Simulation summary

Formula & Symmetry & Theory & Lowest plasmon energy (best-conducting or mean polarization) [eV] \\
\hline
CaPdAs & Pnma & r2SCAN, for the best-conducting or the mean polarisation & 1.87 \\